{"formula": "Zr6Pd5Au", "sg": "C2/m", "xc": "r2SCAN meta-GGA", "electronic density of states at the Fermi level N(EF) [per eV per atom]": 0.87}